Formula & Space group & Case & Functional & Remark & Result & observed \\
\hline
Ba$_2$NF & R-3m, rhombohedral & - & PBEsol & - & volume 23 Å³ per atom & - \\
RbIrSn$_4$ & I4/mcm, tetragonal & (001) surface plane, differently terminated & PBE & - & surface energy per unit area 0.3 J/m² & - \\
Li2CAs2 & I4/mmm & - & LDA & doubtful & effective mass of electrons 0.26 m_e & - \\
MgPd$_2$Sn$_2$ & P-4m2, tetragonal & - & PBEsol & - & mass density 6.80 g cm⁻³; density of states at the Fermi energy 0.50 per eV per atom & - \\
GeC & R-3m, rhombohedral & uniaxial strain ε = +1.2% along [0001] & PBE+D3 & - & harmonic mean of the directional hole effective masses 0.311 m_e & - \\
Y$_2$ZnSe$_4$ & Fd-3m, cubic & - & r²SCAN+rVV10 & - & ε$_s$ 15 & - \\
CsBrF & I4/mmm, tetragonal & - & r²SCAN+rVV10 & - & ΔE$_f$ -2.0 eV atom⁻¹ & - \\
zabuyelite (Li$_2$CO$_3$) & C2/c, monoclinic & - & rev-vdW-DF2 & - & mass density 2.09 g cm⁻³; energy above the lowest-energy combination of other phases -225 meV/atom & density 2.11 g/cm³ (273 K) \\
Ce$_2$SbH$_3$ & P-3m1, trigonal & U: 5, valence: 3 & r²SCAN+U, with Ce³⁺ and U = 5 eV & - & position of the highest occupied 4f level (r2SCAN+U) -2.9 eV; r2SCAN+U energy of the lowest unoccupied 4f state 2.8 eV & - \\
Nb$_6$AlTe & Pm-3, cubic & - & r2SCAN & - & volume 18 Å³ per atom & - \\
Rb$_2$AgTaS$_4$ & Fddd, orthorhombic & - & r²SCAN+rVV10 & - & shear modulus of elasticity 10 GPa; Young's modulus E 25 GPa & - \\
BaCdO2 & P3121 & - & r²SCAN+rVV10 & - & mass density 6.06 g cm⁻³; cohesive energy 4.34 eV atom⁻¹ & - \\
SrMn$_3$O$_4$ & I-42m, tetragonal & - & r²SCAN+U & - & net magnetization after relaxing the spin orientations 0.05 T; ΔE = E(FM) − E(lowest order, noncollinear included) 101 meV per magnetic atom & - \\
BeB2Se4 & I-4 & start: r²SCAN & G0W0@r²SCAN & - & minimum direct G0W0 band gap (r2SCAN starting point) 3.33 eV; G₀W₀/r²SCAN gap difference E$_g$(direct) − E$_g$(fundamental) 0.00 eV & - \\
Y$_2$O$_2$Se & P-3m1, trigonal & - & HSE06 & - & computed minimum direct band gap 3.42 eV & - \\
ScAuSi & P-6m2, hexagonal & - & r2SCAN & - & LSPR quality factor −ε′/ε″ (λ = 633 nm) 0.00; reflectance at 633 nm 51 %; daylight transmittance at a film thickness of 10 nm 25 %; polarised reflectance contrast ΔR at 633 nm 24 points; mean interband contribution to Im ε between 800 and 2500 nm 20.6; spectrally averaged (700–1350 nm) volume-normalised absorption of a small nanosphere in water 3.0 μm² per μm³ & - \\
Li$_3$Ni$_2$Nb$_3$O$_{12}$ & R3, rhombohedral & - & r2SCAN & - & ΔE$_f$ -2.3 eV atom⁻¹ & - \\
TcSb & Pnma, orthorhombic & - & r²SCAN+rVV10 & - & mass density 10.02 g cm⁻³; cohesive energy 4.67 eV atom⁻¹; density of states at the Fermi energy 0.748 per eV per atom & - \\
RbKSn$_2$O$_3$ & R-3m, rhombohedral & temperature: 300, carriers: holes, doping: 19 & AMSET in r²SCAN with spin-orbit coupling & - & μ$_h$ (AMSET, 300 K) 35 cm²/Vs; Seebeck coefficient calculated with AMSET at 300 K and a hole concentration of 10¹⁹ cm⁻³ 136 uV/K; (S²σ)_max for hole doping (AMSET, T = 300 K) 3.2 μW/(cm K²) & - \\
BiSF & R-3m, rhombohedral & - & r²SCAN+D4 & - & volume 22 Å³ per atom & - \\
Ba2PbThO6 & Fm-3m & - & HSE06 & - & computed minimum direct band gap 4.59 eV & - \\
Al$_2$PAs & P3m1, trigonal & (0001)-plane biaxial strain: +2.4% & LDA & - & strain energy 13.20 meV/atom; half-trace of the in-plane stress tensor (compression negative) 4.052 GPa & - \\
TaNb$_3$N$_4$ & P-6m2, hexagonal & - & SevenNet-0 (machine-learned potential) & - & lowest optical-branch frequency at the BZ center (negative for an imaginary mode) 75.22 cm⁻¹ & - \\
Li$_7$Cu$_2$Cl$_{11}$ & P-1, triclinic & - & r2SCAN & - & mass density 2.41 g cm⁻³; energy above the lowest-energy combination of other phases 41 meV/atom; cohesive energy 3.29 eV atom⁻¹ & - \\
2H-BaCoO3 & P63/mmc & u: 12.0, double counting: following, kelvin: 600 & PBEsol+DMFT at 600 K with U = 12 eV & - & share of the density of states projected onto magnetic ions at the poorer gap edge in dynamical mean-field theory (0 if there is no gap or a wide band sets it) 0.0 % & - \\
rock-salt NaBr & Fm-3m & -1% uniaxial strain along [001] & r²SCAN+D3(BJ) & - & computed E$_g$^dir 5.106 eV & unstrained NaBr (rock-salt, Fm-3m): band gap 7.5 eV (approximate) \\
BaMg$_4$GeAs$_2$ & R-3m, rhombohedral & - & r²SCAN+rVV10 & - & net spin moment 0.0 Bohr magnetons per atom & - \\
LiBBr$_4$ & Cmcm, orthorhombic & - & r2SCAN & without LO-TO splitting & maximum zone-center phonon frequency (no LO-TO splitting) 652 cm⁻¹ & - \\
Y$_2$PdCd & Fm-3m, cubic & - & PBEsol & - & net spin moment 0.0 Bohr magnetons per atom & - \\
YHfTaO$_6$ & C2/c, monoclinic & - & a calculation of effective masses (r²SCAN on HSE06's structure, without spin-orbit coupling) & - & effective hole mass m$_h$* along the direction of smallest mass 0.55 m_e; energy separation between the highest and second-highest valence bands at the VBM k-point 0.42 eV; minimum CB to CB+1 separation ΔE$_{min}$ around the CBM 0.42 eV; smallest separation ΔE$_{min}$ to the next band for near-edge hole states 0.28 eV; abs(E$_c$↑ − E$_c$↓) 0.00 eV; depth of the highest opposite-spin valence state below the valence band maximum 0.00 eV & - \\
CsAlPoTe & Fmmm, orthorhombic & - & HSEsol & - & net spin moment 0.0 Bohr magnetons per atom & - \\
La2HgO2Se2 & P42/nmc & - & r2SCAN & - & volume 22 Å³ per atom & - \\